Simulation summary

V4Rh5Cu (space group P4/mmm, No. 123) was studied in DFT-r2SCAN, where its field gradient Vzz (Cu) equals 0.54 ×10²¹ V/m², its field gradient's asymmetry (Cu) equals 0.01, its quadrupole coupling size (Cu) equals 2.88 MHz and its highest NQR line (Cu) equals 1.44 MHz. Pd5AgSb (space group P4/mmm, No. 123) was studied in DFT-r2SCAN, where its field gradient Vzz (Sb) equals -5.08 ×10²¹ V/m², its field gradient's asymmetry (Sb) equals 0.00, its quadrupole coupling size (Sb) equals 66.7 MHz and its highest NQR line (Sb) equals 20.0 MHz. Zr2Ni4Al3 (space group Cmce, No. 64) was studied in DFT-r2SCAN, where its field gradient Vzz (Zr) equals 5.50 ×10²¹ V/m², its field gradient's asymmetry (Zr) equals 0.61, its quadrupole coupling size (Zr) equals 23.4 MHz and its highest NQR line (Zr) equals 6.61 MHz. Y2ScP2 (space group P4/mbm, No. 127) was studied in DFT-r2SCAN, where its field gradient Vzz (P) equals 0.50 ×10²¹ V/m² and its field gradient's asymmetry (P) equals 0.57. Within DFT-r2SCAN, Li2PaTaO6 (space group P21/c) is found to have a field gradient Vzz (Ta) of -1.72 ×10²¹ V/m², a field gradient's asymmetry (Ta) of 0.41, a quadrupole coupling size (Ta) of 132 MHz and a highest NQR line (Ta) of 27.7 MHz. Na3Ni(AsO4)(CO3) (space group P21/m, No. 11) was studied in r2SCAN+U, where its field gradient Vzz (Ni) equals 3.25 ×10²¹ V/m², its field gradient's asymmetry (Ni) equals 0.10, its quadrupole coupling size (Ni) equals 12.7 MHz, its highest NQR line (Ni) equals 6.38 MHz, its field gradient Vzz (C) equals 3.02 ×10²¹ V/m² and its field gradient's asymmetry (C) equals 0.05. Within DFT-r2SCAN, Mg3(BO3)F3 (space group P63/m, No. 176) is found to have a field gradient Vzz (F) of -4.27 ×10²¹ V/m² and a field gradient's asymmetry (F) of 0.07. Cs2Zn3SiAs4 (space group C222, No. 21) was studied in r2SCAN+rVV10, where its field gradient Vzz (As) equals 10.4 ×10²¹ V/m², its field gradient's asymmetry (As) equals 0.20, its quadrupole coupling size (As) equals 78.1 MHz and its highest NQR line (As) equals 39.3 MHz. YZn3 (space group Cmcm, No. 63) was studied in DFT-r2SCAN, where its field gradient Vzz (Y) equals -2.45 ×10²¹ V/m² and its field gradient's asymmetry (Y) equals 0.32. Within r2SCAN+U+rVV10, CoCrCl6 (space group C2) is found to have a field gradient Vzz (Co) of -0.87 ×10²¹ V/m², a field gradient's asymmetry (Co) of 0.26, a quadrupole coupling size (Co) of 8.79 MHz, a highest NQR line (Co) of 1.87 MHz, a field gradient Vzz (Cr) of 0.53 ×10²¹ V/m² and a field gradient's asymmetry (Cr) of 0.15. Within r2SCAN+U+rVV10, Mn3GeBr8 (space group R-3m, No. 166) is found to have a field gradient Vzz (Mn) of 0.49 ×10²¹ V/m², a field gradient's asymmetry (Mn) of 0.83, a quadrupole coupling size (Mn) of 3.90 MHz, a highest NQR line (Mn) of 1.06 MHz, a field gradient Vzz (Ge) of 0.72 ×10²¹ V/m² and a field gradient's asymmetry (Ge) of 0.00. SrCr2O4 (space group P21/m, No. 11) was studied in r2SCAN+U, where its field gradient Vzz (Sr) equals -4.31 ×10²¹ V/m², its field gradient's asymmetry (Sr) equals 0.48, its quadrupole coupling size (Sr) equals 31.8 MHz and its highest NQR line (Sr) equals 5.20 MHz.